Ga6P2As3Sb (P-4m2), +3% biaxial strain in the (001) plane by LDA => lowest zone-center optical phonon frequency (negative if imaginary) 44.24 cm^-1
W2FrO6 (I4_1/amd, tetragonal) by HSE06 => calculated Eg (one spin channel) 4.25 eV
Hg4MgSe5 (I-4m2, tetragonal) by r2SCAN+rVV10 => N(EF) with SOC 0.00 per eV per atom
B2 GaRh by HSE06 + spin-orbit coupling => S (undoped, τ ∝ 1/DOS, 300 K) 8 μV K⁻¹, S (undoped, τ ∝ 1/DOS, 600 K) 15 μV K⁻¹, S (undoped, τ ∝ 1/DOS, 900 K) 21 μV K⁻¹
Cr2MoSi6 (C222, orthorhombic), at 300 kelvin by r2SCAN => phonon frequency below which 50% of the heat is carried 135 cm^-1, phonon frequency below which 90% of the heat is carried 277 cm^-1
RuMn4Ti5 (P4/mmm, tetragonal) by r2SCAN => Fermi-level density of states 0.76 per eV per atom
CNH6F (R3m, rhombohedral), +0.5% biaxial strain parallel to (0001) by rVV10 => lowest zone-center optical phonon frequency (negative if imaginary) 129.0 cm^-1
CrNb3C4 (Pm-3m, cubic) by SCAN+rVV10 => net spin moment 0.29 Bohr magnetons per atom
Pmc21 ScAlN2(100) [wurtzite (11-20)] on P212121 GeF2(101) by r2SCAN+rVV10 => separation work 1.44 J m⁻², shortest interatomic distance across the interface 1.83 Å, interface dipole potential step ΔV -1.29 eV
Nb2Ta3TiC3 (P3m1, trigonal), neutral Ta monovacancy (site 1 of 3), periodic cell with 36 atoms by PBEsol => density of states N(E) averaged over approximately EF ± 0.4 eV 0.591 states/eV per atom
Ni4Pt3Co2Mn3 (P4mm, tetragonal) by AM05 (remark: doubtful: it includes the strain energy of another functional's geometry) => formation energy -0.06 eV per atom
Zn3Mg2STe4 (R3m, rhombohedral) by MACE-MPA-0+D3(BJ) (machine-learned potential) => shear modulus (VRH average) 17.58 GPa, aggregate Young's modulus Y (VRH) 47.17 GPa, C11 79.20 GPa, C12 38.30 GPa, C13 32.10 GPa, C33 84.54 GPa